DFT results

Sc2NbZn (#123)
functional: r2SCAN
reflectance at a wavelength of 450 nm: 50 %
reflectance at a wavelength of 550 nm: 54 %
reflectance at a wavelength of 633 nm: 55 %
reflectance at a wavelength of 650 nm: 55 %

Y2RuRhGe2 (#26)
functional: r2SCAN
reflectance at a wavelength of 450 nm: 45 %
reflectance at a wavelength of 550 nm: 47 %
reflectance at a wavelength of 633 nm: 45 %
reflectance at a wavelength of 650 nm: 45 %

Pt7In (Fm-3m)
functional: r2SCAN
reflectance at a wavelength of 450 nm: 61 %
reflectance at a wavelength of 550 nm: 67 %
reflectance at a wavelength of 633 nm: 72 %
reflectance at a wavelength of 650 nm: 73 %

La3Cu2Zn2Si4 (#71)
functional: r2SCAN
reflectance at a wavelength of 450 nm: 50 %
reflectance at a wavelength of 550 nm: 51 %
reflectance at a wavelength of 633 nm: 48 %
reflectance at a wavelength of 650 nm: 48 %

VZn (P4/mmm)
functional: r2SCAN
reflectance at a wavelength of 450 nm: 61 %
reflectance at a wavelength of 550 nm: 53 %
reflectance at a wavelength of 633 nm: 49 %
reflectance at a wavelength of 650 nm: 47 %

La2Pd3Zn2 (#63)
functional: r2SCAN
reflectance at a wavelength of 450 nm: 47 %
reflectance at a wavelength of 550 nm: 48 %
reflectance at a wavelength of 633 nm: 53 %
reflectance at a wavelength of 650 nm: 55 %

Ca4PtAgAu2 (#166)
functional: r2SCAN
reflectance at a wavelength of 450 nm: 46 %
reflectance at a wavelength of 550 nm: 63 %
reflectance at a wavelength of 633 nm: 56 %
reflectance at a wavelength of 650 nm: 53 %

WNi4Ru (#65)
functional: r2SCAN
reflectance at a wavelength of 450 nm: 65 %
reflectance at a wavelength of 550 nm: 64 %
reflectance at a wavelength of 633 nm: 67 %
reflectance at a wavelength of 650 nm: 68 %

ordered InSb0.125As0.875 (#216)
functional: r2SCAN+rVV10
reflectance at a wavelength of 450 nm: 36 %
reflectance at a wavelength of 550 nm: 40 %
reflectance at a wavelength of 633 nm: 41 %
reflectance at a wavelength of 650 nm: 39 %

WSe2 (#12)
functional: r2SCAN+rVV10
reflectance at a wavelength of 450 nm: 34 %
reflectance at a wavelength of 550 nm: 32 %
reflectance at a wavelength of 633 nm: 33 %
reflectance at a wavelength of 650 nm: 32 %

NbVW4Mo2 (#115)
functional: r2SCAN
reflectance at a wavelength of 450 nm: 56 %
reflectance at a wavelength of 550 nm: 56 %
reflectance at a wavelength of 633 nm: 58 %
reflectance at a wavelength of 650 nm: 59 %

LaCu2In2 (I4/mmm)
functional: r2SCAN
reflectance at a wavelength of 450 nm: 45 %
reflectance at a wavelength of 550 nm: 53 %
reflectance at a wavelength of 633 nm: 56 %
reflectance at a wavelength of 650 nm: 55 %